Simulation summary

Cs8Ta6O19 (I4/m) / r²SCAN / bulk modulus B: 27 GPa
Hf4AuGeC2 (P-6m2) / r²SCAN / bulk modulus B: 168 GPa
Ca3Mg7Ag4 (C2/m) / r²SCAN / bulk modulus B: 42 GPa
GdNi (Cmcm) / r²SCAN / bulk modulus B: 75 GPa
PbTe3 (P4/mmm) / r2SCAN+rVV10 / bulk modulus B: 49 GPa
Zr3Re3OsBe2 (P4322) / r²SCAN / bulk modulus B: 207 GPa
AlB2-type ZrB2 / r²SCAN / bulk modulus B: 243 GPa [experiment: bulk modulus = 218 GPa]
CaRuRhSi2 (I-4m2) / r²SCAN / bulk modulus B: 129 GPa